First-principles data

## half-Heusler CaLiAs(110)
r2SCAN meta-GGA results
surface formation energy: 0.68 J/m^2